LDA predicts that BaCa2O3 (Immm) has a cell volume V of 185.1 Å³, a number of formula units Z of 2 and a volume per atom of 15.42 Å³.
r²SCANh predicts that chromium(IV) oxide (No. 12) has a cell volume V of 288.9 Å³ and a number of atoms in the cell of 30.
r2SCAN predicts that rocksalt hafnium(IV) carbide has a cell volume V of 100.5 Å³, a number of formula units Z of 4 and a volume per atom of 12.56 Å³.
r2SCAN predicts that K2US4 (No. 139) has a cell volume V (Z = 2) of 422.1 Å³ and a volume per atom of 30.15 Å³.
r2SCAN gives Sc2GeTe4 (No. 12) a cell volume V of 420.7 Å³ and a number of atoms in the cell of 14.
r2SCAN gives hexagonal Laves phase zirconium dialuminide a cell volume V of 211.0 Å³, a number of formula units Z of 4 and a volume per atom of 17.58 Å³.
r2SCAN gives SrTiF6 (P42/mcm) a cell volume V (16 atoms) of 224.2 Å³.
SG4 predicts that In4SiO8 (No. 12) has a cell volume V (Z = 2) of 335.8 Å³.
CHGNet 0.3.0 (machine-learned potential) gives La3Tl (Pm-3m) a cell volume V (Z = 1) of 131.6 Å³ and a volume per atom of 32.89 Å³.
PET-OMAD-S (machine-learned potential) predicts that TaMo4 (No. 139) has a cell volume V of 157.4 Å³, a number of atoms in the cell of 10 and a volume per atom of 15.74 Å³.
r²SCAN+SOC predicts that Ca4AuCu (I422) has a cell volume V (12 atoms) of 346.7 Å³.
OFR2 gives HfV2B6 (No. 191) a cell volume V (Z = 1) of 76.76 Å³.